Computed values

* AlAs(100)/BeTe(100), lattice match 2: HSE (remark: this method missed its lab check) band offset CBM(film) − CBM(substrate) -1.08 eV
* CuAlSe₂(110)/BeTe(110): r2SCAN+rVV10 with HSE06 band edges (remark: this method missed its lab check) band offset CBM(film) − CBM(substrate) -0.58 eV